{"compound": "Co₇Ir", "space_group": "Fm3̄m", "system": "(111) slab", "method": "DFT (r2SCAN)", "surface energy [J/m2]": 2.29}
{"compound": "ZrFeAs", "space_group": "I4/mmm", "method": "DFT (r2SCAN)", "unscreened plasma energy of free electrons [eV]": 3.44, "least unscreened plasma energy over polarisations [eV]": 3.21, "lowest plasmon [eV]": 18.83, "sunlight absorbed by an opaque piece [%]": 47, "daylight through a 10 nm film [%]": 23, "width of hyperbolic range [eV]": 0.00}
{"compound": "Cu₃NbTe₂S₂", "space_group": "Cmm2", "method": "DFT (r2SCAN)", "electron Frohlich coupling": 0.113, "electron polaron binding [meV]": 3.9, "electron polaron mass [m_e]": 1.0, "hole Frohlich coupling": 0.079, "hole polaron binding [meV]": 2.7, "hole polaron mass [m_e]": 0.50}
{"compound": "amorphous Ga24Sb9Se67", "method": "r2SCAN+rVV10", "density [g/cm³]": 4.787, "mean bond length [Å]": 2.473, "formation energy [eV/atom]": -0.375}
{"compound": "C₁₂H₁₆AuS₈", "space_group": "P1", "method": "r2SCAN+rVV10", "states at Fermi level with spin-orbit coupling [per eV per atom]": 0.13}
{"compound": "MgMnTe₂", "space_group": "I4̄2d", "method": "hybrid DFT (HSE06)", "calculated least direct gap [eV]": 3.32}
{"compound": "Au₂PdSn₄", "space_group": "R3̄m", "method": "MS-PBEl", "calculated band gap [eV]": 0.00}
{"compound": "ErCoIn₅", "space_group": "P4/mmm", "method": "DFT (r2SCAN)", "mean Bader charge (Er) [e]": 1.39, "mean Bader charge (Co) [e]": -0.49, "mean Bader charge (In) [e]": -0.18}
{"compound": "La5Mg2In", "space_group": "I4/mmm", "method": "DFT (r2SCAN)", "electrons per atom (filled shells, In 5p)": 2.2, "band centre from the Fermi level (filled shells, In 5p) [eV]": -1.26}
{"compound": "Sr₂YMn₂O₇", "space_group": "P2₁/m", "method": "r2SCAN+U", "log moment slope with log volume": 0.45, "hydrostatic bulk modulus [GPa]": 155}
{"compound": "FrLuTe₄", "space_group": "P4/nbm", "method": "r2SCAN+rVV10", "nearest neighbours (Te–Te) [Å]": 2.81, "nearest neighbours (Lu–Te) [Å]": 3.15, "nearest neighbours (Fr–Te) [Å]": 3.96}
{"compound": "Sr₃SbBO₃", "space_group": "P6₃/mmc", "system": "V_Sr, 2b lattice site, (x, y, z) = (0, 0, 0.25), growth limit where this defect forms most easily", "method": "r2SCAN with HSE06 band edges", "remark": "further charges may be stable", "formation energy with Fermi level in mid gap [eV]": 0.93}
{"compound": "Co₂CuNi₂Al₅", "space_group": "Amm2", "method": "DFT-PBEsol", "formation energy [eV/atom]": -0.57}
{"compound": "Mn₂Ni₃Cu", "space_group": "P4/mmm", "method": "HSEsol", "remark": "doubtful: it relaxed to a cell whose proportions differ from the given one's by over 8%", "magnetic moment [μB/atom]": 0.00}
{"compound": "Ba2(ClO2)4·7H2O", "space_group": "C2/c", "method": "r2SCAN+rVV10", "formation energy [eV/atom]": -1.05}
{"compound": "anorpiment (As₂S₃)", "space_group": "P1̄", "method": "r2SCAN+rVV10", "mean Bader charge (As) [e]": 0.87, "mean Bader charge (S) [e]": -0.58}
{"compound": "SrCuCrS₃", "space_group": "P2₁/m", "system": "evaluated at temperature T = 300 K", "method": "DFT (r2SCAN)", "lattice thermal conductivity (a) [W/(m K)]": 2.0, "lattice thermal conductivity (b) [W/(m K)]": 4.3, "lattice thermal conductivity (c) [W/(m K)]": 2.5}
{"compound": "Ba₂BiInS₅", "space_group": "Cmc2₁", "system": "V_In", "method": "r2SCAN+rVV10 with HSE06 band edges", "remark": "further charges may be stable", "transition level above valence band (+3/+1) [eV]": 0.42, "transition level below conduction band (+3/+1) [eV]": 1.86, "transition level above valence band (+1/-1) [eV]": 0.91, "transition level below conduction band (+1/-1) [eV]": 1.36, "transition level above valence band (-1/-3) [eV]": 1.26, "transition level below conduction band (-1/-3) [eV]": 1.02}
{"compound": "PbTi4O9", "space_group": "C2", "method": "hybrid DFT (HSE06)", "remark": "without LO-TO splitting", "highest zone-center phonon [cm-1]": 881}
{"compound": "Ca2TaPt4Ga3", "space_group": "P-4m2", "method": "DFT (r2SCAN)", "formation energy [eV/atom]": -0.86}
{"compound": "Mg4Ag3Al", "space_group": "P4/mmm", "method": "DFT (r2SCAN)", "absorption of a small sphere in water (400 to 700 nm) [μm²/μm³]": 8.6, "absorption of a small sphere in water (700 to 1350 nm) [μm²/μm³]": 2.5}
{"compound": "Hf₃Pd₄Bi₂Sb₂", "space_group": "I4̄2m", "method": "DFT (r2SCAN)", "rms displacement at 298 K (Sb, c) [Å]": 0.085, "rms displacement at 298 K (Sb, perpendicular to c) [Å]": 0.072}
{"compound": "C₇H₆INO₄S", "space_group": "P2₁/c", "method": "r2SCAN+rVV10", "nearest neighbours (H–O) [Å]": 0.97, "nearest neighbours (C–H) [Å]": 1.08, "nearest neighbours (C–O) [Å]": 1.22, "nearest neighbours (C–C) [Å]": 1.38, "nearest neighbours (C–N) [Å]": 1.38, "nearest neighbours (O–S) [Å]": 1.44}
{"compound": "LiIn(CN₂)₂", "space_group": "Pbcn", "method": "DFT (r2SCAN)", "static dielectric constant": 13.2}